DFT results

Formula, Symmetry, Theory, per-atom electron population of the occupied Zr(4d) states, Occupied Zr 4d band center relative to the Fermi level [eV], per-atom electron population of the occupied Sn(5s) states, Occupied Sn 5s band center relative to the Fermi level [eV], per-atom electron population of the occupied Sn(5p) states, Occupied Sn 5p band center relative to the Fermi level [eV]
Zr6Sn2Si, P-62m, DFT-r2SCAN, 3.1, -1.46, 1.3, -7.76, 3.1, -2.50